DFT results

r2SCAN meta-GGA run on Ca₄Ge₃Si(BO₃)₈ in P1̄ finished: net magnetic moment = 0.00 μB per formula unit
r2SCAN meta-GGA run on BaRh2B2 in I4/mmm finished: net magnetic moment = 0.00 μB per formula unit
r2SCAN+rVV10 run on NaLiReBr₆ in P3̄1c finished: net magnetic moment = 0.00 μB per formula unit
r2SCAN meta-GGA run on Hf3AlN in Cmcm finished: net magnetic moment = 0.00 μB per formula unit
HSE06 hybrid DFT run on Sn₃Nb₄O₁₆ in Immm finished: net magnetic moment = 0.00 μB per formula unit
r2SCAN meta-GGA run on Nb2N3 in Ia-3 (remark: the magnetic order is undecided) finished: net magnetic moment = 0.36 μB per formula unit
r2SCAN meta-GGA run on NbMoB₄ in P6/mmm finished: net magnetic moment = 0.00 μB per formula unit
r2SCAN meta-GGA run on Bi₃MnNbO₉ in P2₁ (remark: another spin order may be lower) finished: net magnetic moment = 3.00 μB per formula unit
r2SCAN+rVV10 run on Zr₂N in P4₂/mnm finished: net magnetic moment = 0.00 μB per formula unit
r2SCAN+U+rVV10 run on MnBr in R3̄m finished: net magnetic moment = 0.00 μB per formula unit
N12 run on BaRhSO6 in P312 (remark: another spin order may be lower) finished: net magnetic moment = 0.99 μB per formula unit
r2SCAN+rVV10 run on Ag₃SbS₃ in R3 finished: net magnetic moment = 0.00 μB per formula unit
BEEF-vdW run on CsLa₂Te₃ in R3m finished: net magnetic moment = 0.00 μB per formula unit
r2SCAN+rVV10 run on KNaTe₂ in P6₃/mmc finished: net magnetic moment = 0.00 μB per formula unit
HSE06 hybrid DFT run on Ba2MoO5 in P1 finished: net magnetic moment = 0.00 μB per formula unit
r2SCAN meta-GGA run on VFeB2 in Pmma finished: net magnetic moment = 2.27 μB per formula unit